crystal; space group; theory; mass per unit volume [g/cm3]; decomposition energy ΔEd (compound minus competing phases) [meV per atom]; energy of cohesion [eV per atom]
Rb6K2Na3InAl4F24; Cm, no. 8; r²SCAN; 3.80; 22; 4.56